Computed values

formula  symmetry  functional  total spin moment [μB per formula unit]
Cs2Se3  Cmc21  r2SCAN+rVV10  0.00